DFT results

According to a thermal average over PBEsol's bands (fitted to HSE06's, with spin-orbit coupling), Be2Si2As3P (C2, no. 5) has a holes' conductivity mass on HSE06's bands of 0.417 mₑ.